formula & symmetry & theory & remark & result \\
\hline
W2SSe3 & P3m1 & r2SCAN+D3(BJ) & - & cell volume 119.1 Å³; number of formula units Z 1 \\
Sr2Pb2Ge2Sb3As & Cm & r²SCAN & - & unit-cell volume 615.7 Å³; number of formula units Z 2 \\
tantalum tungsten nitride (TaWN2) & No. 187 & optB88-vdW & - & unit cell volume (4 atoms) 42.83 Å³ \\
Sr2Zn3Al & P-6m2 & r²SCAN & - & unit cell volume (6 atoms) 153.3 Å³ \\
Nb-Ru compound Nb11Ru & No. 71 & GFN1-xTB (tight binding) & - & conventional cell volume 441.8 Å³; number of atoms in the cell 24 \\
Pd-Co-Ni compound Pd2CoNi4 & No. 44 & r²SCAN & - & volume of the unit cell (Z = 2) 167.3 Å³; volume per atom 11.95 Å³ \\
Ca-Hf-Nb-Ir compound CaHfNbIr2 & No. 119 & PET-OMat-S (machine-learned potential) & - & unit cell volume 215.6 Å³; number of formula units Z 2; volume per atom 21.56 Å³ \\
V-W-Pt compound VWPt2 & No. 65 & GGA-PBEsol & - & cell volume 115.7 Å³; number of formula units Z 2 \\
potassium silver carbide (KAgC2) & No. 131 & SevenNet-0 (machine-learned potential) & - & unit cell volume (Z = 2) 204.5 Å³ \\
Nb-Pd compound Nb3Pd & No. 223 & BEEF-vdW & - & cell volume 140.7 Å³; number of atoms in the cell 8 \\
NiSi2 & Fm-3m & DFT-LDA & - & unit-cell volume (12 atoms) 153.7 Å³ \\
lead tin iodide (Pb2SnI6) & No. 166 & rev-vdW-DF2 & - & unit-cell volume (hexagonal axes) 1128 Å³; number of atoms in the cell 27; volume per atom 41.76 Å³ \\
α-PbO2-type germania & - & GGA-PBE & - & conventional cell volume 116.5 Å³; number of atoms in the cell 12 \\
Zr2N2S & I4/mmm & r²SCAN & - & unit cell volume 205.9 Å³; number of formula units Z 2 \\
La-Au-Pb compound LaAuPb & No. 194 & r²SCAN & - & cell volume (6 atoms) 166.7 Å³ \\
cubic CaMoO3 & - & r²SCAN & - & volume of the unit cell (5 atoms) 60.75 Å³; volume per atom 12.15 Å³ \\
Re2MoTe6 & C2/m & vdW-DF2 & - & unit cell volume (Z = 2) 536.4 Å³; volume per atom 29.80 Å³ \\
rubidium lithium vanadium sulfide (Rb2LiVS4) & No. 70 & GGA-PBEsol & - & cell volume (Z = 8) 1731 Å³; volume per atom 27.04 Å³ \\
palladium (Pd) & No. 225 & GGA-PBEsol & - & unit cell volume (4 atoms) 58.41 Å³ \\
ScMg3 & Pm-3m & r²SCAN & - & unit-cell volume 91.56 Å³; number of formula units Z 1 \\
lithium barium gallium selenide (LiBa4Ga5Se12) & No. 114 & GGA-PBE & - & unit-cell volume 1265 Å³; number of atoms in the cell 44 \\
sodium indium telluride (NaInTe2) & No. 166 & vdW-DF2 & - & volume of the unit cell (hexagonal axes, Z = 3) 410.1 Å³ \\
Mg4Mn4Si3Ge & No. 107 & GGA-PBEsol & not the ground state & unit cell volume 365.9 Å³; number of formula units Z 2; volume per atom 15.25 Å³ \\
CrRh3Se4 & P-43m & r²SCAN & - & volume of the unit cell 174.9 Å³; number of atoms in the cell 8 \\